## PdAl (P213)
DFT-PBE results
unit cell volume (8 atoms): 118.7 Å³

## CaTlScN<sub>2</sub> (No. 160)
PET-MAD-S 1.6 (machine-learned potential) results
unit cell volume (hexagonal axes): 240.2 Å³
number of formula units Z: 3

## hexagonal Rh3PrB2 (No. 191)
SevenNet-l3i5 (machine-learned potential) results
unit cell volume (6 atoms): 82.93 Å³

## ordered CdSe<sub>0.75</sub>Te<sub>0.25</sub> (No. 8)
DFT-PBEsol results
unit cell volume: 474.7 Å³
number of atoms in the cell: 16
volume per atom: 29.67 Å³